Simulation summary

Y$_{2}$Cu$_{3}$Ga in Imm2, orthorhombic by r2SCAN => field gradient Vzz (Ga) 8.84 ×10²¹ V/m², field gradient's asymmetry (Ga) 0.27, quadrupole coupling size (Ga) 36.6 MHz, highest NQR line (Ga) 18.5 MHz
FrAmW$_{2}$O$_{8}$ in P$\bar{1}$, triclinic by r²SCAN+U => field gradient Vzz (Fr) 9.76 ×10²¹ V/m², field gradient's asymmetry (Fr) 0.39
AcBeThN$_{3}$ in P2$_{1}$/m, monoclinic by r2SCAN => field gradient Vzz (Th) -55.5 ×10²¹ V/m², field gradient's asymmetry (Th) 0.81, quadrupole coupling size (Th) 4171 MHz, highest NQR line (Th) 1138 MHz
Cr$_{2}$Se$_{3}$S in P3m1, trigonal by r²SCAN+rVV10 => field gradient Vzz (S) -5.34 ×10²¹ V/m², field gradient's asymmetry (S) 0.05, quadrupole coupling size (S) 8.97 MHz, highest NQR line (S) 4.49 MHz
NaBi3O2(PO4)2 in P1 by r2SCAN => field gradient Vzz (Na) -1.56 ×10²¹ V/m², field gradient's asymmetry (Na) 0.85, quadrupole coupling size (Na) 3.91 MHz, highest NQR line (Na) 2.18 MHz
Cd$_{3}$In$_{2}$Te$_{6}$ in C2, monoclinic by r²SCAN+rVV10 => field gradient Vzz (In) 3.86 ×10²¹ V/m², field gradient's asymmetry (In) 0.97, quadrupole coupling size (In) 72.1 MHz, highest NQR line (In) 11.1 MHz
CrNiAl2 in P4/mmm by r2SCAN => field gradient Vzz (Cr) 2.16 ×10²¹ V/m², field gradient's asymmetry (Cr) 0.00, quadrupole coupling size (Cr) 7.83 MHz, highest NQR line (Cr) 3.92 MHz, field gradient Vzz (Ni) 2.78 ×10²¹ V/m², field gradient's asymmetry (Ni) 0.00
CsTl$_{2}$U$_{3}$S$_{8}$ in Cm, monoclinic by r²SCAN+rVV10 => field gradient Vzz (Cs) -9.67 ×10²¹ V/m², field gradient's asymmetry (Cs) 0.42, quadrupole coupling size (Cs) 0.802 MHz, highest NQR line (Cs) 0.169 MHz
Ba2Cu5F14 in C2/c by r²SCAN+U => field gradient Vzz (Ba) 3.76 ×10²¹ V/m², field gradient's asymmetry (Ba) 0.91, quadrupole coupling size (Ba) 21.4 MHz, highest NQR line (Ba) 12.1 MHz
La$_{2}$NiPt$_{4}$As$_{3}$ in P$\bar{4}$m2, tetragonal by r2SCAN => field gradient Vzz (La) -2.86 ×10²¹ V/m², field gradient's asymmetry (La) 0.90, quadrupole coupling size (La) 14.2 MHz, highest NQR line (La) 2.79 MHz, field gradient Vzz (Ni) -2.39 ×10²¹ V/m², field gradient's asymmetry (Ni) 0.00
Mg3Pd2AuGa3 in P-62m by r2SCAN => field gradient Vzz (Mg) -0.76 ×10²¹ V/m², field gradient's asymmetry (Mg) 0.08, quadrupole coupling size (Mg) 3.66 MHz, highest NQR line (Mg) 1.10 MHz, field gradient Vzz (Pd) 2.61 ×10²¹ V/m², field gradient's asymmetry (Pd) 0.00
Rb$_{2}$K$_{2}$OAt$_{2}$ in I4/mmm, tetragonal by r²SCAN+rVV10 => field gradient Vzz (Rb) -7.84 ×10²¹ V/m², field gradient's asymmetry (Rb) 0.00, quadrupole coupling size (Rb) 25.3 MHz, highest NQR line (Rb) 12.7 MHz, field gradient Vzz (K) -7.63 ×10²¹ V/m², field gradient's asymmetry (K) 0.07
SiO$_{2}$ (silica) in C222$_{1}$, orthorhombic by r2SCAN => field gradient Vzz (Si) 0.33 ×10²¹ V/m², field gradient's asymmetry (Si) 0.41
Rb$_{6}$I$_{2}$Cl$_{3}$ in C2/m, monoclinic by r²SCAN+rVV10 => field gradient Vzz (I) 2.87 ×10²¹ V/m², field gradient's asymmetry (I) 0.00, quadrupole coupling size (I) 47.7 MHz, highest NQR line (I) 14.3 MHz
Ta$_{2}$Nb$_{5}$Ru in Pbam, orthorhombic by r2SCAN => field gradient Vzz (Ta) 5.14 ×10²¹ V/m², field gradient's asymmetry (Ta) 0.02, quadrupole coupling size (Ta) 394 MHz, highest NQR line (Ta) 84.4 MHz, field gradient Vzz (Ru) 7.54 ×10²¹ V/m², field gradient's asymmetry (Ru) 0.07
Pd$_{3}$Cu$_{2}$Au$_{4}$ in C2/m, monoclinic by r2SCAN => field gradient Vzz (Cu) -0.59 ×10²¹ V/m², field gradient's asymmetry (Cu) 0.98, quadrupole coupling size (Cu) 3.12 MHz, highest NQR line (Cu) 1.80 MHz